DFT results

| formula | space group | system | method | remark | result | experiment |
|---|---|---|---|---|---|---|
| film of tetragonal AgAlSe2(110) on chalcopyrite MgGeAs2(110) | - | - | r2SCAN+rVV10 | - | work of separation 1.29 J/m²; shortest distance across 2.41 Å; interface dipole 0.23 eV | - |
| trigonal RbHgGaF6 | P312 | - | hybrid DFT (HSE06) | - | calculated least direct gap 5.19 eV; calculated band gap with spin-orbit coupling 5.02 eV; calculated least direct gap with spin-orbit coupling 5.03 eV | - |
| ordoñezite (zinc antimonate) | - | nitrogen incorporated on the oxygen sublattice, Wyckoff position 4f (0.31, 0.31, 0), growth conditions most favorable for the defect | r2SCAN with HSE06 band edges | - | formation energy with Fermi level at valence band top (charge +2) 2.69 eV; formation energy with Fermi level at valence band top (charge 0) 3.33 eV; formation energy with Fermi level at valence band top (charge -1) 5.80 eV | - |
| rhombohedral SrMgAu4Zn2 | R-3m | - | DFT (r2SCAN) | - | absorption of a small sphere in water (400 to 700 nm) 19 μm²/μm³; absorption of a small sphere in water (700 to 1350 nm) 2.6 μm²/μm³ | - |
| hexagonal ErNi2Al3 | P6/mmm | - | DFT (r2SCAN) | - | mean Bader basin volume (Er) 15.8 Å³; mean Bader basin volume (Ni) 23.0 Å³; mean Bader basin volume (Al) 10.3 Å³ | - |
| La4Se5S | Immm | - | r2SCAN+rVV10 shifted to the HSE06 gap | - | calculated onset above band gap 0.97 eV; onset of direct absorption at 10 per μm 3.30 eV; direct absorption at 589 nm 0.090 per μm; efficiency of an ideal solar cell 0.5 μm thick by direct absorption 9.3 % | - |
| orthorhombic LaMnSi2 | Pnma | - | DFT (r2SCAN) | - | field gradient Vzz (La) -4.02 ×10²¹ V/m²; field gradient's asymmetry (La) 0.55; quadrupole coupling size (La) 20.0 MHz; highest NQR line (La) 4.15 MHz; field gradient Vzz (Mn) -2.67 ×10²¹ V/m²; field gradient's asymmetry (Mn) 0.50 | - |
| Zn5Al | C2/m | - | DFT (r2SCAN) | - | permittivity at 633 nm (ε1) -33; permittivity at 633 nm (ε2) 6.7 | - |
| orthorhombic strontium scandate (SrSc2O4) | Cmcm | - | GW (G0W0@PBEsol) | - | calculated widest gap near the Fermi level 4.745 eV; calculated gap between filled and empty levels 4.745 eV | - |
| monoclinic In2ZrCl6 | C2/m | - | hybrid DFT (HSE06) | doubtful: it includes the strain energy of another functional's geometry | formation energy -1.49 eV per atom | - |
| film of rock-salt InTe(100) on cubic MgTe2(100) | - | - | r2SCAN+rVV10 | this method failed a lab check: work of separation | work of separation 0.35 J/m² | - |
| rhombohedral CaSnSe2 | R-3m | - | PET-OMat-S (machine-learned potential) | - | elastic constant C44 38.13 GPa; Poisson's ratio (Hill average) 0.255; longitudinal speed of sound in a polycrystal 4.212 km/s; transverse speed of sound in a polycrystal 2.416 km/s; elastic Debye temperature 264.2 K | - |
| Si12C55H33 glass (density 2.372 g/cm³) | - | - | r2SCAN+rVV10 | a learned potential made the glass; the glass is under strong stress | harmonic heat capacity (100 K) 0.190 J/(g K); harmonic heat capacity (150 K) 0.359 J/(g K); harmonic heat capacity (200 K) 0.530 J/(g K); harmonic heat capacity (250 K) 0.697 J/(g K); harmonic heat capacity (300 K) 0.856 J/(g K); harmonic heat capacity (400 K) 1.14 J/(g K) | - |
| Ca2Au3Al4Si | P-4m2 | - | DFT (r2SCAN) | - | mean Bader basin volume (Ca) 14.2 Å³; mean Bader basin volume (Au) 35.2 Å³; mean Bader basin volume (Al) 9.3 Å³; mean Bader basin volume (Si) 26.3 Å³ | - |
| rhombohedral magnesium zirconate (MgZrO3) | R3c | - | DFT (r2SCAN) | - | shear modulus 89 GPa; Young's modulus 226 GPa | - |
| orthorhombic MgInF5 | Immm | - | AM05 | doubtful: it includes the strain energy of another functional's geometry | formation energy -2.79 eV per atom | - |
| tetragonal Ca2Cu4Ga3Si | P-4m2 | - | DFT (r2SCAN) | metallic, and in good metals electrons carry most of the heat | bulk over shear modulus 2.53; longitudinal sound speed 4.76 km/s; transverse sound speed 2.42 km/s; mean sound speed 2.72 km/s; Debye temperature 314 K; minimum lattice thermal conductivity 0.81 W/(m K) | - |
| InxGa1−xAs (x = 0.5625)/InxGa1−xP (x = 0.8125) heterostructure on InP(001) | - | - | HSE06 + SOC | - | electron barrier from the first layer into the second 0.383 eV; hole barrier from the first layer into the second 0.384 eV; calculated first layer's gap 0.601 eV; calculated second layer's gap 1.368 eV | - |
| orthorhombic SrLaMnFeO6 | Pmma | - | r2SCAN+U | - | mean electron effective mass 0.73 electron masses | - |
| Bi2O2(AsO4) | P21/c | - | DFT (r2SCAN) | - | mean Bader basin volume (Bi) 17.6 Å³; mean Bader basin volume (As) 7.9 Å³; mean Bader basin volume (O) 13.9 Å³ | - |
| film of hexagonal C(0001) on GaSe(0001) (P63/mmc) | - | - | r2SCAN+rVV10 | this method failed a lab check: work of separation | work of separation 0.295 J/m² | - |
| matlockite-type neodymium oxychloride | - | p-type conduction | r2SCAN + SOC | - | highest power factor over relaxation time (300 K) 34 ×10¹⁰ W/(m K² s); highest power factor over relaxation time (600 K) 50 ×10¹⁰ W/(m K² s); highest power factor over relaxation time (900 K) 57 ×10¹⁰ W/(m K² s) | - |
| tetragonal Sc4IrGa3 | P4/mmm | - | DFT (r2SCAN) | elastically unstable | density 6.66 g/cm³ | - |
| Fr3CrH6 | Fm-3m | - | DFT (r2SCAN) | - | energy above hull 0.0 meV/atom; density 5.79 g/cm³; formation energy with spin-orbit coupling -0.237 eV/atom | - |
| rhombohedral MgMnPt4Al2 | R-3m | - | DFT (r2SCAN) | - | site moments (Mn) 4.01 μB | - |
| monoclinic NaYZrS4 | P2/m | - | DFT (r2SCAN) | - | electron density of states mass 1.1 m_e; effective density of conduction states at 300 K 2.9e+19 per cm³; distance to the next conduction band 0.97 eV; hole mass 0.76 m_e; hole density of states mass 1.6 m_e; effective density of valence states at 300 K 5.3e+19 per cm³ | - |
| Ca2RhPt3Si4 | P-4m2 | - | DFT (r2SCAN) | - | field gradient Vzz (Ca) 1.32 ×10²¹ V/m²; field gradient's asymmetry (Ca) 0.05; quadrupole coupling size (Ca) 1.31 MHz; highest NQR line (Ca) 0.280 MHz; field gradient's asymmetry (Rh) 0.00 | - |
| ilmenite-type lithium tantalate | R-3 | - | hybrid DFT (HSE06) | - | calculated band gap 6.08 eV | LiTaO3 (R3c): band gap = 4.7 eV |
| rhombohedral lanthanum gallate | R-3c | - | DFT (r2SCAN) | - | percent change of axes for 1 percent of volume (a) 0.32; percent change of axes for 1 percent of volume (c) 0.35 | - |
| Ti4Tc4Si7 | I4/mmm | - | DFT (r2SCAN) | - | net magnetic moment 0.00 μB per atom | - |
| Ti2AlC/ZnTe(001) | - | - | r2SCAN with HSE06 band edges | this method failed a lab check: a barrier's change between two contacts on one III–V crystal; this method failed a lab check: a barrier's change between two nitrides or other such compounds on Si or Ge | electron barrier 0.88 eV; hole barrier 1.08 eV | - |
| film of hexagonal VB2(10-12) on perovskite Ti3AlC(100) | - | - | r2SCAN+rVV10 | - | work of separation 4.67 J/m²; shortest distance across 1.62 Å; contact potential -0.59 eV | - |